Calculated properties

When CaGe2SiS5 [Cm, monoclinic] is calculated with DFT-PBE, the cell volume (18 atoms) is 391.3 Å³.
We ran DFT-PBEsol on WRu [P4/mmm, tetragonal] and found that its cell volume V is 29.08 Å³ and its number of formula units Z is 1.
When PbSn2Cl6 [Pnma, orthorhombic] is calculated with r²SCAN+rVV10, the volume of the unit cell is 933.5 Å³, the number of formula units Z is 4 and the volume per atom is 25.93 Å³.
When NiAs-type ScTe is calculated with DFT-PBE, the cell volume is 103.0 Å³ and the number of atoms in the cell is 4.
When Be3MgSeTe3 [R3m, rhombohedral] is calculated with SevenNet-l3i5 (machine-learned potential), the volume of the conventional unit cell (hexagonal axes, Z = 3) is 574.1 Å³.
We ran MACE-MPA-0 (machine-learned potential) on Co3Pd2 [P4/mmm, tetragonal] and found that its unit cell volume (10 atoms) is 129.4 Å³.
When TiMo2ReSe8 [P-6m2] is calculated with DFT (LDA), the unit cell volume (12 atoms) is 233.5 Å³.
We ran DFT-PBEsol on Sc2GeTe4 [P-1, triclinic] (remark: doubtful: it relaxed to a cell whose proportions differ from the given one's by over 8%) and found that its unit-cell volume (7 atoms) is 200.1 Å³.
We ran DFT-PBE on HfAlCN [P3m1] and found that its unit-cell volume (Z = 1) is 45.17 Å³.
We ran MACE-MPA-0 (machine-learned potential) on ordered Ba0.5Sr0.5HfO3 [I-42m, tetragonal] and found that its unit cell volume (20 atoms) is 288.5 Å³ and its volume per atom is 14.42 Å³.
When Sr2ZnPAs [Cmc21, orthorhombic] is calculated with SevenNet-0 (machine-learned potential), the unit cell volume is 541.1 Å³ and the number of atoms in the cell is 20.
We ran DFT-PBEsol on MgTaCu2 [Fm-3m, cubic] and found that its unit cell volume (16 atoms) is 231.5 Å³.